MoReS4 (Pm) was studied in rev-vdW-DF2, where its conventional cell volume (6 atoms) equals 106.6 Å³ and its volume per atom equals 17.77 Å³.

ZnMgKBO₃Br₂ (R3, #146) was studied in SevenNet-0 (machine-learned potential), where its unit cell volume (hexagonal axes, Z = 3) equals 637.9 Å³.

Al₂In₃Sb₅ (I-4m2, #119) was studied in AM05, where its unit cell volume equals 659.6 Å³ and its number of formula units Z equals 2.

Na₂SiO₃ (Cmc2₁, #36) was studied in AM05, where its cell volume equals 314.1 Å³ and its number of atoms in the cell equals 24.

Within SevenNet-l3i5 (machine-learned potential), Mo₂W₂TiHf (Imm2, #44) is found to have a unit-cell volume of 214.3 Å³ and a number of atoms in the cell of 12.

Within r2SCAN+rVV10, TiZn₂O₄ (Fd-3m, #227) is found to have a conventional cell volume (Z = 8) of 595.4 Å³.

PaCuNaSe₃ (Cmcm, #63) was studied in DFT-r2SCAN, where its unit cell volume (Z = 4) equals 595.4 Å³.

NdRhIn5 (P4/mmm) was studied in DFT-r2SCAN, where its cell volume V equals 164.4 Å³ and its number of formula units Z equals 1.

Within PET-OMAD-S (machine-learned potential), YRbS₂ (R-3m, #166) is found to have a unit cell volume (hexagonal axes, Z = 3) of 316.6 Å³.

Within DFT-HSE06, Er₃CdN (Pm-3m, #221) (remark: doubtful) is found to have a conventional cell volume of 109.1 Å³ and a number of atoms in the cell of 5.

Within SevenNet-0 (machine-learned potential), InZn₂La₄ (R-3m, #166) is found to have a cell volume V (hexagonal axes) of 655.6 Å³ and a number of atoms in the cell of 21.

Hg₃CdMgSe₅ (Imm2, #44) was studied in DFT-PBEsol, where its unit-cell volume equals 562.7 Å³ and its number of formula units Z equals 2.

Within PET-OMat-S (machine-learned potential), TiMgCu₂STe₃ (Cm, #8) is found to have a cell volume V of 424.7 Å³ and a number of formula units Z of 2.

WCrV (I4mm, #107) was studied in optB86b-vdW, where its volume of the conventional unit cell equals 80.23 Å³, its number of formula units Z equals 2 and its volume per atom equals 13.37 Å³.

GaBN₂ (P-6m2, #187) was studied in rev-vdW-DF2, where its unit cell volume (4 atoms) equals 48.99 Å³.

L12 Fe₃Ge was studied in SCAN, where its cell volume V equals 48.35 Å³ and its number of atoms in the cell equals 4.

Within DFT-r2SCAN, BaSrGa6In2 (P4mm) is found to have a unit cell volume (10 atoms) of 238.7 Å³.

ordered In₀.₈Al₀.₂As (R3m, #160) was studied in DFT-PBEsol, where its unit cell volume (hexagonal axes) equals 813.9 Å³, its number of atoms in the cell equals 30 and its volume per atom equals 27.13 Å³.

Pb₃Al₂La₂Ge (P3m1, #156) was studied in DFT-PBEsol, where its cell volume equals 219.9 Å³ and its number of atoms in the cell equals 8.

Within DFT (LDA), GaLiCs₂H₆ (P-3m1, #164) is found to have a unit-cell volume (Z = 1) of 146.4 Å³.

Ni₇Fe₅ (P4/mmm, #123) was studied in DFT-r2SCAN, where its unit cell volume equals 132.7 Å³ and its number of formula units Z equals 1.

Within MACE-MPA-0 (machine-learned potential), ordered Sn₀.₅Ge₀.₂₅Si₀.₂₅ (R3m, #160) is found to have a unit cell volume (hexagonal axes) of 339.2 Å³ and a number of atoms in the cell of 12.

Within r2SCAN, at 300 K with vibrations, perovskite ZnKF₃ is found to have a unit-cell volume (Z = 1) of 67.45 Å³.

orthorhombic Sr₂Ge was studied in r2SCAN+rVV10, where its volume of the conventional unit cell (Z = 4) equals 397.3 Å³.